Computed values

Formula & Space group & System & Functional & Longest Nb bond length in the first coordination shell [angstrom] & out-of-plane strain ε$_{⊥}$ for the (010) orientation [%] \\
\hline
Ta2NbSbO10 & Pm & +4.5% biaxial strain in the (010) plane & GGA-PBEsol & 2.149 & 0.999 \\